YPTe in Pnma by r2SCAN => EFG Vzz (Y) -1.18 ×10²¹ V/m², Y quadrupolar asymmetry parameter ηQ 0.67, EFG Vzz (P) -11.9 ×10²¹ V/m², P quadrupolar asymmetry parameter ηQ 0.55, EFG Vzz (Te) 6.96 ×10²¹ V/m², Te quadrupolar asymmetry parameter ηQ 0.40
Pr4Na2O2Cl9 in P2_1/m by r2SCAN => square root of the per-axis mean-square displacement (MSD) of Na at 0 K 0.079 angstrom, square root of the per-axis mean-square displacement (MSD) of Pr at 0 K 0.037 angstrom, square root of the per-axis mean-square displacement (MSD) of O at 0 K 0.056 angstrom, square root of the per-axis mean-square displacement (MSD) of Cl at 0 K 0.063 angstrom
1T-palladium diselenide by r2SCAN+rVV10 => CIE 1976 lightness 87, CIE a* -2, CIELAB b* (+ yellow, − blue) 0.00, colour coordinate C* (CIELAB) 2
AuO2F in C222_1 by r2SCAN+rVV10 => E_hull 145 meV/atom, atomisation energy per atom 2.96 eV atom⁻¹, crystal density 7.65 g/cc, SOC-corrected formation energy -0.367 eV atom⁻¹